Simulation summary

Formula; Space group; Method; Result
Ni5Au7AgIn3; Amm2; DFT-PBEsol; "unit cell volume (Z = 2) 499.6 Å³; volume per atom 15.61 Å³"
AgNi2Cu3; P6/mmm; EAM (force field); "unit cell volume (6 atoms) 83.94 Å³; volume per atom 13.99 Å³"